{"compound": "chalcopyrite In0.5Ga0.5P", "space_group": "I-42d, No. 122", "system": "O_P center", "method": "r2SCAN with HSE06 band edges", "remark": "further charges may be stable", "spectral width of the emission at T = 300 K (h⁺ capture, initial q = -1) [eV]": 0.32}
{"compound": "scheelite CaWO4", "system": "v_O center", "method": "r2SCAN with HSE06 band edges", "remark": "further charges may be stable", "full width at half maximum of the emission band at 300 K for electron capture at charge +2 [eV]": 0.76}
{"compound": "ordered SrSe0.75S0.25", "space_group": "P4/mmm, No. 123", "system": "v_S center", "method": "r2SCAN+rVV10 with HSE06 band edges", "remark": "further charges may be stable", "full width at half maximum of the emission band at 300 K for electron capture at charge +2 [eV]": 0.44}